First-principles data

Within PET-OMAD-S (machine-learned potential), AgCu₃K₃Cs (No. 25) is found to have a transverse speed of sound in a polycrystal of 1.274 km/s and an elastic Debye temperature of 131.7 K.